Simulation summary

Within PBE0-1/3, ordered Ta0.75Nb0.25NiGa (space group P-43m, No. 215) (remark: doubtful: it includes the strain energy of another functional's geometry) is found to have an alloy formation enthalpy from the F-43m parent compounds TaNiGa and NbNiGa of -0.235 meV/atom.